Calculated properties

compound & space group & case & functional & remark & result \\
\hline
trigonal Mo$_3$WSe$_2$S$_6$ & P3m1 & - & r2SCAN+rVV10 & without LO-TO splitting & top zone-centre optical mode 468 cm-1 \\
Fm-3m Cu(111) on R-3 BaSnF6(11-20) & - & - & r2SCAN+rVV10 & - & shortest distance across the interface 2.43 Å; interfacial dipole energy 0.446 eV \\
rhombohedral CdZnGe$_2$O$_6$ & R3 & - & DFT (r2SCAN) & - & ΔH$_f$ -1.63 eV per atom \\
hexagonal AgNi$_2$Co$_3$(11$\bar{2}$0) & P$\bar{6}$m2 & 3.8 Å slab & DFT (r2SCAN) & - & vacuum work function 4.37 eV \\